{"compound": "ZnHfTe", "space_group": "P4/nmm", "method": "GGA-PBEsol", "magnetic moment [μB/atom]": 0.00}
{"compound": "divanadium pentoxide", "space_group": "P21/m", "method": "r²SCAN+rVV10", "E_exfol [meV/Å^2]": 24.3, "E_exf [meV atom⁻¹]": 38, "monolayer E_vac − E_VBM [eV]": 9.17, "electron affinity of an isolated layer [eV]": 7.24}
{"compound": "Mo2O2IBr3", "space_group": "P1", "method": "optB88-vdW", "remark": "doubtful", "magnetic moment [μB/atom]": 0.26}
{"compound": "HfZrZn2Al", "space_group": "Amm2", "method": "r²SCAN", "bulk modulus [GPa]": 118}